Calculated properties

Co3Hf2Pt3 (Pmmm, no. 47) by DFT-r2SCAN -> nearest neighbours (Hf–Co) 2.68 Å, nearest neighbours (Co–Pt) 2.70 Å
BiLiO2 (Ibam, no. 72) by r2SCAN+rVV10 -> nearest neighbours (Li–O) 1.96 Å, nearest neighbours (Bi–O) 2.04 Å
BaSr2 (R-3m) by DFT-r2SCAN -> nearest neighbours (Sr–Sr) 4.32 Å, nearest neighbours (Ba–Ba) 4.37 Å
Ag7F12Ir (P-1, no. 2) by DFT-r2SCAN -> nearest neighbours (Ir–F) 1.92 Å, nearest neighbours (Ag–F) 2.24 Å
Ba2CuNi (R3m, no. 160) by r2SCAN+rVV10 -> nearest neighbours (Ni–Cu) 2.49 Å, nearest neighbours (Ba–Cu) 3.22 Å, nearest neighbours (Ba–Ni) 3.22 Å
As6Ca12N (R-3, no. 148) by r2SCAN+rVV10 -> nearest neighbours (Ca–N) 2.51 Å, nearest neighbours (Ca–As) 2.84 Å
Mg30NbVO32 (P4/mmm) by r2SCAN+U -> nearest neighbours (Mg–O) 2.01 Å, nearest neighbours (V–O) 2.14 Å, nearest neighbours (Nb–O) 2.22 Å
Mg3N4W (Pmn21, no. 31) by DFT-r2SCAN -> nearest neighbours (W–N) 1.85 Å, nearest neighbours (Mg–N) 2.06 Å
CoIr2Zn (R3m, no. 160) by DFT-r2SCAN -> nearest neighbours (Co–Ir) 2.58 Å, nearest neighbours (Ir–Zn) 2.66 Å
IrKO6Sr3 (R-3c, no. 167) by DFT-r2SCAN -> nearest neighbours (Ir–O) 2.00 Å, nearest neighbours (Sr–O) 2.56 Å, nearest neighbours (K–O) 2.57 Å
CdCl6RhTl (P312, no. 149) by r2SCAN+rVV10 -> nearest neighbours (Rh–Cl) 2.35 Å, nearest neighbours (Cd–Cl) 2.62 Å, nearest neighbours (Tl–Cl) 3.12 Å
Al3Ni2U (P6/mmm, no. 191) by DFT-r2SCAN -> nearest neighbours (Ni–Al) 2.51 Å, nearest neighbours (U–Ni) 3.00 Å
MnF2·2H2O (C2/m, no. 12) by r2SCAN+U+rVV10 -> nearest neighbours (O–H) 0.98 Å, nearest neighbours (H–F) 1.70 Å, nearest neighbours (Mn–F) 2.12 Å
CuMgSi (C2/m, no. 12) by DFT-r2SCAN -> nearest neighbours (Cu–Si) 2.35 Å, nearest neighbours (Mg–Si) 2.74 Å
Al8Ca3Pt3 (C2/m, no. 12) by DFT-r2SCAN -> nearest neighbours (Pt–Al) 2.53 Å, nearest neighbours (Ca–Al) 2.98 Å
AlFr2GaSe4 (C2, no. 5) by r2SCAN+rVV10 -> nearest neighbours (Al–Se) 2.40 Å, nearest neighbours (Ga–Se) 2.41 Å, nearest neighbours (Fr–Se) 3.80 Å
C3Sn3Ta2Ti4 (C2/c, no. 15) by DFT-r2SCAN -> nearest neighbours (Ta–C) 2.14 Å, nearest neighbours (Ti–C) 2.14 Å, nearest neighbours (Ti–Sn) 2.93 Å
Ga3Lu5O (I4/mcm, no. 140) by DFT-r2SCAN -> nearest neighbours (Lu–O) 2.18 Å, nearest neighbours (Ga–Ga) 2.66 Å, nearest neighbours (Lu–Ga) 2.95 Å
AlFrO2 (Fd-3m, no. 227) by DFT-r2SCAN -> nearest neighbours (Al–O) 1.77 Å, nearest neighbours (Fr–O) 3.40 Å
EuNi2Sb2 (I4/mmm, no. 139) by DFT-r2SCAN -> nearest neighbours (Ni–Sb) 2.50 Å, nearest neighbours (Eu–Sb) 3.43 Å
Sc4RhPdCu2 (R-3m) by DFT-r2SCAN -> nearest neighbours (Sc–Cu) 2.76 Å, nearest neighbours (Sc–Rh) 2.77 Å, nearest neighbours (Sc–Pd) 2.83 Å
C7H14Cl2N4O2Zn (P-1, no. 2) by r2SCAN+rVV10 -> nearest neighbours (N–H) 1.01 Å, nearest neighbours (C–H) 1.08 Å, nearest neighbours (C–N) 1.30 Å, nearest neighbours (C–O) 1.35 Å, nearest neighbours (Zn–N) 1.98 Å, nearest neighbours (Zn–Cl) 2.21 Å
Al2Ga3 (Fdd2, no. 43) by DFT-r2SCAN -> nearest neighbours (Ga–Al) 2.68 Å
As2O6Pb (P63/mcm, no. 193) by DFT-r2SCAN -> nearest neighbours (As–O) 1.84 Å, nearest neighbours (Pb–O) 2.55 Å
RbTb(SeO4)2 (P-3) by DFT-r2SCAN -> nearest neighbours (Se–O) 1.61 Å, nearest neighbours (Tb–O) 2.25 Å, nearest neighbours (Rb–O) 3.19 Å
InLa2Sb (Cmcm, no. 63) by r2SCAN+rVV10 -> nearest neighbours (In–In) 2.98 Å, nearest neighbours (La–Sb) 3.17 Å
CaMo4O16U (P2/c, no. 13) by DFT-r2SCAN -> nearest neighbours (Mo–O) 1.71 Å, nearest neighbours (U–O) 1.80 Å, nearest neighbours (Ca–O) 2.32 Å
As6Be2Ca3O20Si2Ti (P-3c1, no. 165) by DFT-r2SCAN -> nearest neighbours (Be–O) 1.56 Å, nearest neighbours (Si–O) 1.57 Å, nearest neighbours (As–O) 1.76 Å, nearest neighbours (Ti–O) 1.96 Å, nearest neighbours (Ca–O) 2.42 Å
C13H16N2S (P-1, no. 2) by r2SCAN+rVV10 -> nearest neighbours (H–N) 1.02 Å, nearest neighbours (C–H) 1.08 Å, nearest neighbours (C–N) 1.33 Å, nearest neighbours (C–C) 1.34 Å, nearest neighbours (C–S) 1.69 Å
IrSr2 (C2/m, no. 12) by DFT-r2SCAN -> nearest neighbours (Ir–Ir) 2.55 Å, nearest neighbours (Sr–Ir) 3.07 Å
F6ScV (Fm-3m, no. 225) by r2SCAN+U -> nearest neighbours (V–F) 1.94 Å, nearest neighbours (Sc–F) 2.01 Å
Bi4O5Br2 (P21) by DFT-r2SCAN -> nearest neighbours (Bi–O) 2.08 Å, nearest neighbours (Bi–Br) 3.10 Å